Calculated properties

1. Cs$_{4}$Sb$_{2}$O$_{5}$ in #8: optB88-vdW unit cell volume 599.1 Å³, number of atoms in the cell 22
2. RhTi in #123: DFT-PBEsol unit cell volume 28.82 Å³, number of formula units Z 1, volume per atom 14.41 Å³
3. GaZnTi$_{2}$ in #139: DFT (LDA) unit cell volume (Z = 2) 115.9 Å³, volume per atom 14.49 Å³
4. SrPtGe3 in I4mm: BEEF-vdW unit cell volume 215.7 Å³, number of atoms in the cell 10
5. LiBe2GaSe4 in Pmn21: r2SCAN+rVV10 unit cell volume (Z = 2) 315.2 Å³
6. YTaSb in P4/nmm: optB88-vdW unit cell volume 139.4 Å³, number of atoms in the cell 6, volume per atom 23.24 Å³
7. Sn$_{2}$BePb$_{2}$Te$_{5}$ in #99: DFT-r2SCAN unit cell volume (Z = 1) 303.1 Å³, volume per atom 30.31 Å³
8. Al$_{4}$RuMn$_{3}$Mg$_{4}$ in #71: MACE-MPA-0 (machine-learned potential) unit cell volume 451.1 Å³, number of formula units Z 2, volume per atom 18.80 Å³
9. Ta$_{4}$Ge in #5: DFT-r2SCAN unit cell volume (160 atoms) 2814 Å³
10. Zn$_{32}$O$_{16}$SeS$_{15}$ in #82: r2SCANh unit cell volume 1952 Å³, number of formula units Z 2, volume per atom 15.25 Å³
11. MoW$_{3}$ in #65: EAM (force field) unit cell volume (8 atoms) 126.7 Å³, volume per atom 15.84 Å³
12. TiHfB$_{2}$ in #26: DFT-PBEsol unit cell volume 92.67 Å³, number of formula units Z 2